DFT results

Within r²SCAN+rVV10, Ba2Ge2Se5 (No. 62) is found to have a highest phonon frequency of 308 cm-1, a highest longitudinal phonon frequency at gamma of 308 cm-1, a mean phonon frequency of 126 cm-1, a Debye temperature of the mean phonon frequency of 241 K, a widest phonon gap of 35 cm-1 and a zero point energy of 23.4 meV/atom.